Calculated properties

Calculations on Na2O6Sr2 in No. 199 (ion: Na, by: vacancy, directions: 3) with r2SCAN (on a learned potential's structures, which DFT didn't relax again where its forces were small, with any size correction from that potential's own relaxations) yield a migration barrier for Na by vacancies in all three directions of 0.51 eV.